1. tetragonal LaMn2Si2 in I4/mmm: DFT (LDA) (remark: other calculations of this phase find no net moment) magnetic moment per formula unit 3.13 μB
2. eta-Ti4Ni2O: r2SCAN+D3 magnetic moment per formula unit 2.68 μB
3. CaFeIrGe2 in I-4m2: HISS (remark: other calculations of this phase find no net moment) magnetic moment per formula unit 3.35 μB
4. hexagonal LaPd3Al2 in P6/mmm: DFT (r2SCAN) magnetic moment per formula unit 0.00 μB
5. triclinic manganese(II) tungstate in P-1: hybrid DFT (HSE06) (remark: not the ground state) magnetic moment per formula unit 5.00 μB
6. tetragonal Ba6Fe8S15 in I4/m: DFT (r2SCAN) magnetic moment per formula unit 0.00 μB
7. ThAsTe in I4/mmm: r2SCAN+rVV10 magnetic moment per formula unit 0.00 μB
8. monoclinic HfZrVS6 in Cm: HSE06+D3(BJ) (remark: another spin order may be lower) magnetic moment per formula unit 1.00 μB
9. tetragonal CePdGa5 in P4/mmm: DFT (r2SCAN) magnetic moment per formula unit 0.00 μB
10. CsCrTe2 in R-3m: DFT (LDA) (remark: other calculations of this phase find no net moment) magnetic moment per formula unit 3.0 μB
11. L12 MgAg3: DFT (r2SCAN) magnetic moment per formula unit 0.00 μB
12. cubic beryllium diboride in F-43m: DFT-PBE magnetic moment per formula unit 0.00 μB
13. V2AlB8 in C2/m: DFT (r2SCAN) magnetic moment per formula unit 0.00 μB
14. rhombohedral NaAcO2 in R-3m: DFT (r2SCAN) magnetic moment per formula unit 0.00 μB
15. orthorhombic Ti5Ge in Cmmm: DFT (r2SCAN) magnetic moment per formula unit 0.00 μB
16. trigonal YFe2Si3 in P-3m1: DFT-PBEsol magnetic moment per formula unit 0.00 μB
17. rhombohedral SrCoCuZn in R3m: DFT (r2SCAN) (remark: another spin order may be lower) magnetic moment per formula unit 1.56 μB
18. Ra2CuAsF2 in R3m: DFT-PBEsol magnetic moment per formula unit 0.00 μB
19. ScIr2Pb in Fm-3m: r2SCAN+rVV10 (remark: another spin order may be lower) magnetic moment per formula unit 1.03 μB
20. trigonal Cs24Pr8InSb15O48 in P3m1: DFT (r2SCAN) (remark: 4f moments left out) magnetic moment per formula unit 0.00 μB
21. orthorhombic La3Pt8Ga3 in Immm: r2SCAN+rVV10 magnetic moment per formula unit 0.00 μB
22. Li4TiV3O10 in P-4m2: DFT (r2SCAN) (remark: another spin order may be lower) magnetic moment per formula unit 2.99 μB
23. monoclinic InCoI3 in C2/m: rev-vdW-DF2 (remark: another spin order may be lower) magnetic moment per formula unit 3.0 μB
24. tetragonal CaRuO4 in I41/a: hybrid DFT (HSE06) magnetic moment per formula unit 0.00 μB
25. orthorhombic Be3O2F2 in Cmc21: r2SCAN+rVV10 magnetic moment per formula unit 0.00 μB
26. CaThV2O8 in I-4m2: r2SCAN+U magnetic moment per formula unit 0.00 μB
27. rhombohedral PrYO2 in R-3m: PBEsol+U+SOC (remark: another spin order may be lower) magnetic moment per formula unit 1.94 μB
28. hexagonal TiPdSn in P63/mmc: DFT (r2SCAN) magnetic moment per formula unit 0.00 μB
29. trigonal La8PbC in P-31m: DFT (r2SCAN) magnetic moment per formula unit 0.00 μB
30. orthorhombic manganese(II) orthosilicate in Pnma: vdW-DF-cx (remark: in its own antiferromagnetic order) magnetic moment per formula unit 0.00 μB
31. tetragonal UCuP2 in P4/nmm: DFT (r2SCAN) (remark: another spin order may be lower) magnetic moment per formula unit 2.46 μB
32. Rb2SrNpO4 in P2/m: r2SCAN+U magnetic moment per formula unit 3.00 μB